Calculations on LiNaIn2Se4 (space group I-4) with DFT-PBEsol yield a unit cell volume (16 atoms) of 450.7 Å³ and a volume per atom of 28.17 Å³.